Formula	Space group	System	Functional	Remark	Electron band mass [m_e]
rhombohedral In2DyTlCl6	R3, no. 146	-	r²SCAN+rVV10	-	1.10
hexagonal VNbLi2S4	P-6m2, no. 187	-	DFT-r2SCAN	-	3.10
orthorhombic calcium carbodiimide	Pnma, no. 62	-	DFT-r2SCAN	-	0.91
triclinic C4H4O2	P-1, no. 2	-	DFT (LDA)	doubtful	3.81
hexagonal MgSnSeTe	P6_3mc, no. 186	-	AK13	doubtful	0.50
trigonal LiRbTeI6	P312, no. 149	-	DFT-r2SCAN	-	2.02
monoclinic Ir2Cd2RbKCl12	C2, no. 5	+1% uniaxial strain along [100]	DFT-r2SCAN	doubtful	4.57
monoclinic Au2BaGeTe2Se2	C2, no. 5	-	r²SCAN+rVV10	-	0.66
SnPbMg2Se2Te2	P3m1	-	DFT-PBEsol	-	0.31
rhombohedral ZnYAsO	R-3m, no. 166	-	DFT-r2SCAN	-	0.76
cubic AmMnSr2O6	Fm-3m, no. 225	-	r²SCAN+U	-	2.50
dimorphite (As4S3)	Pnma	-	r²SCAN+rVV10	-	1.40
rhombohedral AlGa2BAs4	R3m, no. 160	-	TASK	-	0.12
monoclinic SnThK2Se3S	Pm, no. 6	-	DFT-r2SCAN	-	0.94
Dion–Jacobson Nb3Ba2CsO10	-	-	DFT-r2SCAN	-	0.46
BaPaBr6	C2/m	-	r²SCAN+rVV10	-	8.70
AcPtPuO6	P-31c	-	DFT-r2SCAN	-	28.00
trigonal AuPtAgF6	P-31c, no. 163	-	DFT-r2SCAN	-	0.62
monoclinic HoDy2Rb3S6	C2/m, no. 12	-	r²SCAN+rVV10	-	0.53
rhombohedral ordered PbSe0.2Te0.8	R3m, no. 160	-	DFT-PBEsol	doubtful: the gap is so narrow that the bands may be inverted	0.32
orthorhombic Ag2LaF11	Ibam, no. 72	-	DFT-r2SCAN	-	5.80
rhombohedral Al2HgCsCl8	R-3, no. 148	-	r²SCAN+rVV10	-	3.50
orthorhombic PdTl2F3Br	Amm2, no. 38	-	rMGGAC	-	1.08
trigonal W2GaAlLu2O12	P-3, no. 147	-	DFT-r2SCAN	-	1.24